Simulation summary

Zr₃Ir₂CuZnAl₂ (space group #38) by DFT-r2SCAN → R(450 nm) 54 %, R(550 nm) 56 %, R(633 nm) 58 %, R(650 nm) 58 %